Computed values

Bi3O7Sb (P-1, no. 2), vacant O site (Va_O), Wyck. 2i, x/a = 0.47, y/b = 0.38, z/c = 0.18 by r²SCAN with HSE06 band edges (remark: further charges may be stable) => PL FWHM (300 K, hole capture, initial charge 0) 0.47 eV
KNb3O8 (Cmcm, no. 63), O self-interstitial (O_i) by r²SCAN with HSE06 band edges => emission bandwidth at 300 K for electron capture by a center of charge +1 0.82 eV
CaAlO(BO3) (Ccc2), Li on Ca's site by r²SCAN with HSE06 band edges (remark: further charges may be stable) => emission bandwidth at 300 K for electron capture by a center of charge 0 0.89 eV
HfLi2O3 (C2/c, no. 15), Li on the Hf site (Li_Hf) by r²SCAN with HSE06 band edges => emission bandwidth at 300 K for electron capture by a center of charge -2 0.78 eV
Ba4Nb2O12Te (R3m, no. 160), substitutional K on the Ba site (K_Ba), 3a (0, 0, 0.15) by r²SCAN with HSE06 band edges (remark: further charges may be stable) => emission bandwidth at 300 K for electron capture by a center of charge 0 0.65 eV
scheelite-type BaWO4 (I41/a), Cl on O's site by r²SCAN with HSE06 band edges => PL FWHM (300 K, hole capture, initial charge 0) 0.69 eV
Mg2O4Si (Cmc21, no. 36), Si on the Mg site (Si_Mg), 4a (0, 0.36, 0.17) by r²SCAN with HSE06 band edges (remark: further charges may be stable) => PL FWHM (300 K, hole capture, initial charge 0) 0.95 eV
GaAl4Sb5 (Imm2), Sb vacancy, site 2b at 0 0.5 0.75 by r²SCAN+rVV10 with HSE06 band edges (remark: further charges may be stable) => emission bandwidth at 300 K for electron capture by a center of charge -2 0.19 eV
B2Mg2O5 (P-1, no. 2), substitutional Be on the B site (Be_B), Wyck. 2i, x/a = 0.16, y/b = 0.12, z/c = 0.83 by r²SCAN with HSE06 band edges (remark: further charges may be stable) => emission bandwidth at 300 K for electron capture by a center of charge 0 0.86 eV
B-Ta2O5 (C2/c), B on O's site, site 8f at 0.11 0.45 0.97 by r²SCAN with HSE06 band edges (remark: further charges may be stable) => PL FWHM (300 K, hole capture, initial charge 0) 0.54 eV
zinc-blende InP (F-43m), interstitial Al by DD-RSH-CAM => PL FWHM (300 K, hole capture, initial charge +2) 0.23 eV
BiMgO5V (P21/c, no. 14), substitutional Sn on the Bi site (Sn_Bi) by r²SCAN with HSE06 band edges (remark: further charges may be stable) => PL FWHM (300 K, hole capture, initial charge -1) 0.62 eV
ordered Mg0.75Cd0.25Te (P-4m2, no. 115), vacant Cd site (Va_Cd) by r²SCAN+rVV10 with HSE06 band edges (remark: further charges may be stable) => emission bandwidth at 300 K for electron capture by a center of charge -1 0.35 eV
Ba2Hf3O8 (C2/m, no. 12), Ba on the Hf site (Ba_Hf), 4h site at (0, 0.26, 0.5) by r²SCAN with HSE06 band edges => emission bandwidth at 300 K for electron capture by a center of charge -1 0.69 eV
IrP2 (P21/c, no. 14), substitutional O on the P site (O_P), at (0.34, 0.62, 0.13) on a 4e lattice site by r²SCAN with HSE06 band edges (remark: further charges may be stable) => PL FWHM (300 K, hole capture, initial charge 0) 0.21 eV